DFT results

DFT-r2SCAN gives ilmenite MgIrO3 a cell volume V (hexagonal axes) of 319.2 Å³ and a number of atoms in the cell of 30.

BEEF-vdW predicts that Sm3AlS6 (space group Cmc2_1) has a cell volume V (40 atoms) of 978.8 Å³ and a volume per atom of 24.47 Å³.

DFT-PBE gives GaAlP2 (space group P3m1) a cell volume V of 84.47 Å³ and a number of formula units Z of 1.

DFT-PBE predicts that Ta3Pd2Si3 (space group Cmcm) has a cell volume V of 495.0 Å³ and a number of formula units Z of 4.

DFT-r2SCAN gives SrZnGa2 (space group Cmcm) a cell volume V (16 atoms) of 339.5 Å³.

DFT-PBEsol gives Mo12RhPb3 (space group Fm-3) a cell volume V of 1046 Å³ and a number of formula units Z of 4.

PET-OMat-S (machine-learned potential) predicts that LiS (space group F-43m) has a cell volume V of 169.2 Å³ and a number of atoms in the cell of 8.

DFT-r2SCAN gives Pt8Al (space group I4/mmm) a cell volume V of 270.4 Å³, a number of atoms in the cell of 18 and a volume per atom of 15.02 Å³.

DFT-PBEsol gives MnNb2Ge (space group Ama2) a cell volume V (Z = 4) of 236.2 Å³.

r2SCAN+D4 predicts that germanium phosphide (space group P4/mmm) has a cell volume V (8 atoms) of 141.8 Å³.

AM05 gives Cs2NaAsCl6 (space group Fm-3m) a cell volume V of 1197 Å³ and a number of formula units Z of 4.

DFT-r2SCAN gives wurtzite-stannite Li2CdGeS4 a cell volume V of 341.2 Å³ and a number of atoms in the cell of 16.

r2SCAN+U gives Rb2FeO3 (space group Cmcm) a cell volume V of 481.0 Å³ and a number of atoms in the cell of 24.

B3LYP gives L10 iron platinum a cell volume V of 29.48 Å³ and a number of formula units Z of 1.

DFT-r2SCAN predicts that VSn4 (space group I-42m) (remark: doubtful) has a cell volume V (10 atoms) of 256.4 Å³ and a volume per atom of 25.64 Å³.

r2SCAN+rVV10 predicts that Ag4BiF7 (space group C2/m) has a cell volume V of 364.8 Å³ and a number of atoms in the cell of 24.

DFT-r2SCAN predicts that In6PSb2As3 (space group C2) has a cell volume V (Z = 2) of 722.4 Å³ and a volume per atom of 30.10 Å³.

PET-OMAD-S (machine-learned potential) predicts that CdZnSSe (space group P3m1) has a cell volume V of 94.13 Å³ and a number of formula units Z of 1.

PET-MAD-S 1.6 (machine-learned potential) gives Sn2PbSiO8 (space group C2/m) a cell volume V (24 atoms) of 271.4 Å³ and a volume per atom of 11.31 Å³.

PBE+D3(BJ) gives 1T-SnSSe a cell volume V (3 atoms) of 72.08 Å³ and a volume per atom of 24.03 Å³.

DFT-r2SCAN gives Mg2TiGeO6 (space group R3) a cell volume V (hexagonal axes) of 299.1 Å³ and a number of formula units Z of 3.

DFT-PBEsol gives Sr2K2NiO2Se2 (space group I4/mmm) a cell volume V of 364.3 Å³, a number of atoms in the cell of 18 and a volume per atom of 20.24 Å³.

PET-OMAD-S (machine-learned potential) gives AlBAs2 (space group P-4m2) a cell volume V (Z = 1) of 72.16 Å³.

optB88-vdW gives NaCa2GaO4 (space group I-42m) a cell volume V of 237.1 Å³ and a number of formula units Z of 2.